Calculated properties

At the r2SCAN+rVV10 level, rhombohedral CaLaPS (R3m) shows a basal-plane hole effective mass of 1.1 m₀ and an effective mass of holes in the c direction of 1.1 m₀.